[DFT-r2SCAN] FeNi6Pd [P4/mmm]: unit-cell volume = 90.43 Å³, number of atoms in the cell = 8, volume per atom = 11.30 Å³
[DFT (LDA)] B2MoW2 [P4/mbm]: unit-cell volume (Z = 2) = 111.7 Å³, volume per atom = 11.17 Å³
[DFT-PBEsol] InSn2 [Pnnm]: unit-cell volume (Z = 2) = 176.4 Å³, volume per atom = 29.41 Å³
[PET-MAD-S 1.6+D3(BJ) (machine-learned potential)] rhombohedral perovskite cesium triiodogermanate: unit-cell volume (hexagonal axes, 15 atoms) = 634.2 Å³
[DFT-r2SCAN] Pd3SnO8 [P2]: unit-cell volume (12 atoms) = 130.1 Å³
[DFT-PBEsol] potassium chromite [R-3m] (remark: not the ground state): unit-cell volume (hexagonal axes, 12 atoms) = 142.2 Å³
[r2SCAN+rVV10] Co2GaS6Ta [P-3m1]: unit-cell volume (Z = 1) = 166.7 Å³
[PET-OMAD-S (machine-learned potential)] AsGa4In2PSb4 [Cm]: unit-cell volume = 672.3 Å³, number of formula units Z = 2, volume per atom = 28.01 Å³
[DFT-r2SCAN] CNNb2 [P6_3/mmc]: unit-cell volume (Z = 2) = 89.70 Å³
[DFT-PBE] Ba2ZrPbO6 [P4/mmm]: unit-cell volume = 157.7 Å³, number of formula units Z = 1
[DFT-r2SCAN] AlZrMoS5 [Cm]: unit-cell volume (64 atoms) = 1299 Å³
[DFT-PBE] C2CrTi [R-3m] (remark: doubtful): unit-cell volume (hexagonal axes, Z = 3) = 110.6 Å³, volume per atom = 9.213 Å³